## C$_{16}$H$_{10}$N$_4$O$_8$Zn$_2$ [P2$_1$/c]
r2SCAN+rVV10 results
atomic volume: 10.7 A^3/atom

## CsO$_6$RhTe [P312]
r2SCAN+SOC results
magnetocrystalline anisotropy constant: -4.24 MJ/m³
anisotropy energy E$_{ani}$: -4.2 meV per magnetic atom

## SrMoF6 [R-3]
r2SCAN+U results
remark: without LO-TO splitting
top zone-centre optical mode: 614 1/cm

## RbPuCO5 [P63/mmc]
LDA+U results
remark: doubtful: it relaxed to a cell whose proportions differ from the given one's by over 8%
net magnetization: 0.38 Bohr magnetons per atom

## BaY2Se4 [Cmcm]
r2SCAN+SOC results
valence-band spin-splitting energy: 0.00 meV
spin-splitting parameter α of the valence band: 0.00 eV Å
conduction-band spin splitting: 0.00 meV
k-linear conduction-band spin-splitting coefficient: 0.00 eV Å

## cubic AlP, Al on the P site, in the growth regime where the defect forms most readily
r2SCAN with HSE06 band edges results
remark: further charges may be stable
E$_{form}$ (E$_F$ at midgap): 3.42 eV

## Ga$_2$InIr$_2$ [I4/mmm]
r²SCAN results
mean Ir Bader volume: 21.3 Å3
mean In Bader volume: 16.6 Å3
mean Ga Bader volume: 11.9 Å3

## Co$_6$Ga$_5$V [Cmmm]
r²SCAN results
stiffness matrix element C$_{44}$: 110 GPa
stiffness matrix element C$_{55}$: 124 GPa
stiffness matrix element C$_{66}$: 71.7 GPa

## B$_2$CPt$_2$Sr [I4/mmm]
r²SCAN results
absorptive part of the interband relative permittivity at 3 eV: 13
absorptive part of the interband relative permittivity at 5 eV: 4.9

## GdGeKS$_4$ [P2$_1$]
r2SCAN+rVV10 results
phonon cutoff frequency: 445 1/cm
frequency of the highest longitudinal optical (LO) mode at the Γ point: 443 1/cm
phonon band centre: 194 1/cm
Debye temperature Θ$_D$ based on the mean phonon frequency ⟨ω⟩: 372 K
largest gap in the phonon spectrum: 90 1/cm
zero-point energy: 36.0 meV/atom

## Ba$_3$CaFeO$_9$Ru [P3m1]
SCAN results
largest on-site spin moment: 2.318 μ_B

## AuIn$_2$Pd [P$\bar{3}$m1]
r²SCAN results
mean Pd Bader volume: 20.4 Å3
mean Au Bader volume: 24.8 Å3
mean In Bader volume: 19.9 Å3

## Mn3B7O13Br [F-43c]
r2SCAN+U results
electron band mass: 1.40 m_e

## AgBi$_2$InS$_5$ [Cmc2$_1$], Sn dopant on an In site
r2SCAN with HSE06 band edges results
ZPL energy for hole capture by the -1 charge state: 0.98 eV
relaxation energy for hole capture in charge state -1: 0.38 eV
mean energy of the phonons coupled to hole capture by a centre of charge -1: 26 meV
Huang–Rhys factor S (lower bound, hole capture, q = -1): 14.4
crossing-point barrier for nonradiative multiphonon hole capture by the center in charge state -1: 0.24 eV
luminescence peak if a centre of charge -1 captures a hole radiatively: 0.60 eV

## BrO$_4$Y$_3$ [Cmcm], Cl dopant on an O site, 4c position, (x, y, z) = (0, 0.57, 0.25), growth chemical potentials minimizing the defect's E$_{form}$
r2SCAN with HSE06 band edges results
remark: further charges may be stable
energy of formation for net charge +1 with the electron chemical potential at the VBM: -3.47 eV
energy of formation for net charge 0 with the electron chemical potential at the VBM: 1.40 eV
energy of formation for net charge -1 with the electron chemical potential at the VBM: 6.75 eV

## Cu$_3$Li$_4$MnO$_{16}$P$_4$ [Pm]
r2SCAN+U results
Cu 3d orbital occupancy per atom: 9.2
band center ε_3d − E$_{VBM}$ of occupied Cu states: -4.36 eV
Mn 3d orbital occupancy per atom: 5.2
band center ε_3d − E$_{VBM}$ of occupied Mn states: -2.15 eV
P 3p orbital occupancy per atom: 1.1
band center ε_3p − E$_{VBM}$ of occupied P states: -6.56 eV

## La2Co2Ga [P4/mbm]
r²SCAN results
largest sphere-integrated spin magnetisation: 1.44 μ_B
average spin splitting in the highest 1 eV of occupied states: 0.065 eV
mean spin splitting ⟨ΔE$_s$⟩ of the empty bands (lowest 1 eV): 0.055 eV
maximal spin polarization P of the charge current: 8 %
min E(other magnetic orders) − min E(altermagnetic orders): 20 meV per magnetic atom

## O$_3$ScY [Ibca], F dopant on an O site, 16f site at (0.11, 0.15, 0.87)
HSE results
ZPL energy for hole capture by the 0 charge state: 4.85 eV
relaxation energy for hole capture in charge state 0: 1.24 eV
mean energy of the phonons coupled to hole capture by a centre of charge 0: 54 meV
Huang–Rhys factor S (lower bound, hole capture, q = 0): 23.1
crossing-point barrier for nonradiative multiphonon hole capture by the center in charge state 0: 2.62 eV
luminescence peak if a centre of charge 0 captures a hole radiatively: 3.61 eV

## SnZr$_7$ [Fm$\bar{3}$m]
r²SCAN results
wavelength of the reflectance dip: 580 nm
reflectance at the dip minimum: 50 %

## AlGaTi$_2$ [P4/mmm]
r²SCAN results
remark: metallic, and in good metals electrons carry most of the heat
Pugh's ductility index (B/G): 1.58
longitudinal wave velocity: 6.74 km s⁻¹
shear wave velocity: 3.95 km s⁻¹
mean sound velocity v$_m$: 4.38 km s⁻¹
θ$_D$: 520 K
κ$_L$,min: 1.3 W/m-K

## As$_3$Co$_2$Mn$_3$Rh [Amm2]
r²SCAN results
local magnetic moment on Co: -0.76 μ_B

## Mn$_3$Ni$_2$O$_8$(110) slab [C2/m], O-terminated, with O and Ni beneath
r2SCAN+U results
occupied surface-state energy referenced to the valence band top: 0.42 eV
lowest empty surface level below the bottom of the conduction band: 0.33 eV
direction-averaged surface stress (tensile positive): 0.7 N/m

## Mg5AgIn8 [I-4]
r²SCAN results
CIE 1976 lightness: 93
CIE 1976 a* coordinate: 0.00
b*: -1
CIELAB chroma: 1

## cubic AlP(110)/tetragonal AlGaAs$_2$(100) [zincblende (110)] junction
r2SCAN+rVV10 results
work of separation: 2.13 J/m2
smallest atom-to-atom distance between the two slabs: 2.38 Å
interface dipole barrier: 0.07 eV